DFT results

## O9Se3Te in Cc
the RPA on formation and cohesion (on r²SCAN's orbitals) results
RPA cohesive energy: 3.13 eV per atom
RPA formation energy: -0.72 eV per atom

## InMg3N in Pm-3m
the RPA on formation and cohesion (on r²SCAN's orbitals) results
RPA cohesive energy: 2.66 eV per atom

## Ba2HfO4 in I4/mmm
the RPA on formation and cohesion (on r²SCAN's orbitals) results
RPA cohesive energy: 6.27 eV per atom
RPA formation energy: -3.45 eV per atom